Fr2Zn2Te3 (space group C2/m) by HSE06 hybrid DFT => unit cell volume (14 atoms) 553.2 Å³, volume per atom 39.51 Å³
WRu3 (space group I4/mmm) by MACE-MPA-0 (machine-learned potential) => cell volume V 115.9 Å³, number of formula units Z 2
rock-salt ThC (space group Fm-3m) by rVV10 => cell volume V 156.8 Å³, number of atoms in the cell 8, volume per atom 19.61 Å³
Ag5PS4 (space group Cmc2_1) by DFT (PBEsol) => conventional cell volume 776.9 Å³, number of formula units Z 4, volume per atom 19.42 Å³
TiSbO4 (space group P-1) by r2SCAN meta-GGA => volume of the conventional unit cell 279.8 Å³, number of formula units Z 4, volume per atom 11.66 Å³
t-ZrO2 by DFT-LDA => unit cell volume (6 atoms) 64.11 Å³
MgZrAuPd (space group F-43m) by r2SCAN meta-GGA => unit-cell volume 288.3 Å³, number of formula units Z 4
quadruple perovskite SrCu3Sn4O12 by r2SCANh => unit cell volume (Z = 2) 451.2 Å³, volume per atom 11.28 Å³